r²SCAN run on La₃Ag₄Ga₄ [Immm] finished: mean Bader basin volume V_Bader of La = 23.6 Å³, mean Bader basin volume V_Bader of Ag = 23.5 Å³, mean Bader basin volume V_Bader of Ga = 21.8 Å³
r2SCAN+rVV10 run on C₁₂H₁₆Cl₃N₈Ru [C2/c] finished: mean Bader basin volume V_Bader of Ru = 12.3 Å³, mean Bader basin volume V_Bader of C = 10.3 Å³, mean Bader basin volume V_Bader of N = 13.2 Å³, mean Bader basin volume V_Bader of H = 5.2 Å³, mean Bader basin volume V_Bader of Cl = 32.8 Å³
r²SCAN run on CeAcPa₂O₈ [I4̄m2] finished: mean Bader basin volume V_Bader of Ce = 16.7 Å³, mean Bader basin volume V_Bader of Ac = 19.6 Å³, mean Bader basin volume V_Bader of Pa = 15.5 Å³, mean Bader basin volume V_Bader of O = 13.0 Å³
r²SCAN run on Mg₂ZnN₂ [I4/mmm] finished: mean Bader basin volume V_Bader of Mg = 5.1 Å³, mean Bader basin volume V_Bader of Zn = 15.5 Å³, mean Bader basin volume V_Bader of N = 16.9 Å³
r²SCAN run on CaCuCrS₃ [P2₁/m] finished: mean Bader basin volume V_Bader of Ca = 13.3 Å³, mean Bader basin volume V_Bader of Cu = 11.6 Å³, mean Bader basin volume V_Bader of Cr = 9.8 Å³, mean Bader basin volume V_Bader of S = 24.3 Å³
r²SCAN run on CaZn11Al [C2/m] finished: mean Bader basin volume V_Bader of Ca = 13.7 Å³, mean Bader basin volume V_Bader of Zn = 16.0 Å³, mean Bader basin volume V_Bader of Al = 11.6 Å³
r²SCAN run on HfNbCoSi₂ [C2/m] finished: mean Bader basin volume V_Bader of Hf = 13.0 Å³, mean Bader basin volume V_Bader of Nb = 15.7 Å³, mean Bader basin volume V_Bader of Co = 13.3 Å³, mean Bader basin volume V_Bader of Si = 16.0 Å³
r2SCAN+rVV10 run on K₂PdBr₄F₂ [C2/m] finished: mean Bader basin volume V_Bader of K = 20.8 Å³, mean Bader basin volume V_Bader of Pd = 12.8 Å³, mean Bader basin volume V_Bader of Br = 34.5 Å³, mean Bader basin volume V_Bader of F = 17.0 Å³
r2SCAN+rVV10 run on C₆H₆AgBF₄N₄ [Pc] finished: mean Bader basin volume V_Bader of Ag = 21.6 Å³, mean Bader basin volume V_Bader of B = 1.0 Å³, mean Bader basin volume V_Bader of C = 9.4 Å³, mean Bader basin volume V_Bader of N = 12.2 Å³, mean Bader basin volume V_Bader of H = 5.1 Å³, mean Bader basin volume V_Bader of F = 16.2 Å³
r²SCAN run on CaAuZnAl₂ [I4mm] finished: mean Bader basin volume V_Bader of Ca = 14.2 Å³, mean Bader basin volume V_Bader of Au = 34.7 Å³, mean Bader basin volume V_Bader of Zn = 24.7 Å³, mean Bader basin volume V_Bader of Al = 12.2 Å³
r²SCAN run on La₅PdGa₄ [P4/mmm] finished: mean Bader basin volume V_Bader of La = 24.3 Å³, mean Bader basin volume V_Bader of Pd = 28.3 Å³, mean Bader basin volume V_Bader of Ga = 28.5 Å³
r2SCAN+rVV10 run on CsRbHgCl₄ [P2₁/m] finished: mean Bader basin volume V_Bader of Cs = 38.7 Å³, mean Bader basin volume V_Bader of Rb = 28.2 Å³, mean Bader basin volume V_Bader of Hg = 23.9 Å³, mean Bader basin volume V_Bader of Cl = 34.2 Å³
r²SCAN run on FeCo5Ga4 [P4/mmm] finished: mean Bader basin volume V_Bader of Fe = 10.7 Å³, mean Bader basin volume V_Bader of Co = 11.9 Å³, mean Bader basin volume V_Bader of Ga = 11.5 Å³
r2SCAN+rVV10 run on Y₇RuI₁₂ [R3̄] finished: mean Bader basin volume V_Bader of Y = 17.2 Å³, mean Bader basin volume V_Bader of Ru = 39.4 Å³, mean Bader basin volume V_Bader of I = 48.0 Å³
r²SCAN run on KNa₂P₃O₉ [P1̄] finished: mean Bader basin volume V_Bader of K = 19.9 Å³, mean Bader basin volume V_Bader of Na = 8.7 Å³, mean Bader basin volume V_Bader of P = 3.0 Å³, mean Bader basin volume V_Bader of O = 17.0 Å³
r²SCAN run on Au2InAl2 [P63/mmc] finished: mean Bader basin volume V_Bader of Au = 31.6 Å³, mean Bader basin volume V_Bader of In = 18.9 Å³, mean Bader basin volume V_Bader of Al = 8.4 Å³
r²SCAN run on YNi4Cu [P-6m2] finished: mean Bader basin volume V_Bader of Y = 14.2 Å³, mean Bader basin volume V_Bader of Ni = 13.5 Å³, mean Bader basin volume V_Bader of Cu = 12.6 Å³
r2SCAN+U run on KFePdF₆ [P312] finished: mean Bader basin volume V_Bader of K = 20.7 Å³, mean Bader basin volume V_Bader of Fe = 7.3 Å³, mean Bader basin volume V_Bader of Pd = 15.7 Å³, mean Bader basin volume V_Bader of F = 16.2 Å³
r2SCAN+U run on V₆O₇F₅ [Pm] finished: mean Bader basin volume V_Bader of V = 7.9 Å³, mean Bader basin volume V_Bader of O = 12.6 Å³, mean Bader basin volume V_Bader of F = 11.6 Å³
r2SCAN+rVV10 run on C₂₇H₂₄FeN₂ [P1] finished: mean Bader basin volume V_Bader of N = 13.9 Å³, mean Bader basin volume V_Bader of H = 6.8 Å³, mean Bader basin volume V_Bader of Fe = 10.1 Å³, mean Bader basin volume V_Bader of C = 10.5 Å³
r²SCAN run on Ca₂Fe₂Si₂C [C2/m] finished: mean Bader basin volume V_Bader of Ca = 12.9 Å³, mean Bader basin volume V_Bader of Fe = 14.3 Å³, mean Bader basin volume V_Bader of Si = 21.6 Å³, mean Bader basin volume V_Bader of C = 14.5 Å³
r²SCAN run on CsCmO2 [P63/mmc] finished: mean Bader basin volume V_Bader of Cs = 29.8 Å³, mean atomic basin volume of curium from Bader analysis = 18.1 Å³, mean Bader basin volume V_Bader of O = 15.6 Å³
r²SCAN run on Cr6GaAs [R-3] finished: mean Bader basin volume V_Bader of Cr = 13.1 Å³, mean Bader basin volume V_Bader of Ga = 17.4 Å³, mean Bader basin volume V_Bader of As = 20.5 Å³
r²SCAN run on Fe7C3 [P63mc] finished: mean Bader basin volume V_Bader of Fe = 9.3 Å³, mean Bader basin volume V_Bader of C = 8.7 Å³